First-principles data

Compound; Symmetry; System; Functional; Remark; Formation energy with the Fermi level at midgap [eV]
La3ZnGaSe7; P63; Zn on Ga's site, in the growth that favours it most; r2SCAN+rVV10 with HSE06 band edges; -; 0.27
Ag3 Cu3 P2 S8; P1, no. 1; silver-site vacancy, site 1a at 0 0 0, in the growth that favours it most; r2SCAN with HSE06 band edges; -; -0.52
natrotantite (Na2Ta4O11); -; fluorine substituting for oxygen, site 36f at 0.03 0.28 0.53, in the growth that favours it most; r2SCAN with HSE06 band edges; further charges may be stable; -1.29
ordered Mg0.25Zn0.75S; I-42m, no. 121; zinc on the sulfur site, in the growth that favours it most; r2SCAN with HSE06 band edges; -; 2.81
AgBSe2; I-42d; interstitial H, in the growth that favours it most; r2SCAN with HSE06 band edges; -; 1.00
Hg1 Se3 Zn2; Cc, no. 9; selenium on the zinc site, site 4a at 0.0 0.42 0.0, in the growth that favours it most; r2SCAN+rVV10 with HSE06 band edges; -; 1.72
CaFe2O4-type MgAl2O4; -; chlorine substituting for oxygen, site 4c at 0.3 0.25 0.83, in the growth that favours it most; r2SCAN with HSE06 band edges; further charges may be stable; 2.50
ordered SrSe0.2S0.8; C2/m, no. 12; sulfur-site vacancy, site 4i at 0.4 0 0.1, in the growth that favours it most; r2SCAN+rVV10 with HSE06 band edges; further charges may be stable; -0.66